formula, space group, theory, specific heat at 300 K [J/(g K)]
stannite Cu₂CdSnS₄, "I4̄2m, tetragonal", r2SCAN, 0.382
Ge, -, r2SCAN, 0.319
GdCu₂O₄, "C2/c, monoclinic", r2SCAN, 0.397